Calculated properties

BaMg2(PO4)2 (space group R-3, rhombohedral) by DFT (r2SCAN) → electron polaron coupling constant α 2.95, polaron binding energy for electrons 159 meV, electron polaron effective mass 0.82 m0, hole Fröhlich coupling constant 7.85, mean LO phonon frequency ωLO 52 meV
Cu(111) on top of N-ended Ta2N(11−21) (ε-Fe2N structure) by r2SCAN+rVV10 → interfacial work of separation 2.27 J/m², work of adhesion (lesser of the work of separation and twice the metal surface energy) 2.27 J/m², contact angle (CA) 77.0 °, equilibrium interfacial distance d0 1.51 angstrom
Ag2TiV2Se6 (space group C2/m, monoclinic) by r2SCAN with spin–orbit coupling → Ti orbital magnetic moment (spin quantization axis along b) -0.002 Bohr magnetons, V orbital magnetic moment (spin quantization axis along b) -0.033 Bohr magnetons
monoclinic ZrO2, (Mg_{Zr} + Mg_{Zr}) complex by PBE0 (remark: the host may rearrange around Mg_Zr–Mg_Zr(-1)) → (2-/1-) charge transition level above the VBM 2.03 eV
ZrVPt6 (space group P4/mmm, tetragonal) by DFT (r2SCAN) → d(log moment)/d(log volume) 1.07, B 243 GPa
SrPdPtSn (space group R3m, rhombohedral) by DFT (r2SCAN) → interband contribution to ε2 at 3 eV 5.3, interband contribution to ε2 at 5 eV 4.7
Ba2YGaS5 (space group P-1, triclinic), electron carriers by HSE06 with spin–orbit coupling → peak τ-scaled power factor σS²/τ at room temperature 3.7 ×10¹⁰ W/(m K² s), peak τ-scaled power factor σS²/τ at 600 K 10 ×10¹⁰ W/(m K² s), peak τ-scaled power factor σS²/τ at 900 K 17 ×10¹⁰ W/(m K² s)
KI (space group Fm-3m, cubic) by DFT (PBEsol) → static dielectric constant ε0 5.5; vs observed: static permittivity 4.94 (cubic, at 2 MHz)